Calculated properties

Hf₀.₆Y₀.₄O₁.₈ glass by r²SCAN with HSE06's shift (remark: a learned potential made the glass) => calculated optical band gap (Tauc) 5.497 eV, refractive index at 633 nm 2.041
mercury(II) tungstate [C2/c, no. 15] by r²SCAN => Hg rms displacement from equilibrium along a, ⟨u_a²⟩^(1/2), at 298 K 0.081 Å, r.m.s. amplitude of vibration of mercury parallel to the b axis at 298 K 0.113 Å, r.m.s. amplitude of thermal vibration of Hg along the c-axis at T = 298 K 0.098 Å, W rms displacement from equilibrium along a, ⟨u_a²⟩^(1/2), at 298 K 0.077 Å, r.m.s. amplitude of vibration of tungsten parallel to the b axis at 298 K 0.080 Å, r.m.s. amplitude of thermal vibration of W along the c-axis at T = 298 K 0.072 Å
tin selenohypodiphosphate [P2₁/c, no. 14], Se vacancy defect, site 4e at 0.1 0.19 0.94 by r²SCAN+rVV10 with HSE06 band edges => transition level (+2/0) above Ev 0.13 eV, transition level (+2/0) below Ec 1.58 eV, transition level (0/-2) above Ev 1.38 eV, transition level (0/-2) below Ec 0.33 eV
ScPt2In [P4/mmm] by optB88-vdW => DOS near EF (about ±0.2 eV) 0.500 states/eV per atom